When SnS2 (R-3m) is calculated with r²SCAN+rVV10 and r²SCAN, the electron Fröhlich parameter αe is 1.22, the electron polaron stabilization energy is 45 meV, the electron polaron effective mass is 0.68 m0 and the average longitudinal optical (LO) phonon energy is 37 meV.